First-principles data

Q: What does BLYP give for CuCo3Al2 (P4/mmm) (remark: another spin order may be lower)?
A: The net magnetic moment is 1.00 μB/formula unit.